Calculated properties

With r²SCAN, we obtain for Zr3AuS (Cmcm) a free path beyond which half of the heat is carried at 300 K by the Boltzmann equation in r2SCAN of 15.0 nm, a share of the heat-carrying phonons' scattering that is by four-phonon collisions at 300 K by the Boltzmann equation in r2SCAN of 6.0 % and a rise in the lattice thermal conductivity in r2SCAN at 300 K with one isotope of each element of 5.34 %.
With r²SCAN+rVV10, we obtain for TaBr4Cl (P-1) a free path beyond which half of the heat is carried at 300 K by the Boltzmann equation in r2SCAN of 7.5 nm and a share of the heat-carrying phonons' scattering that is by four-phonon collisions at 300 K by the Boltzmann equation in r2SCAN of 18.6 %.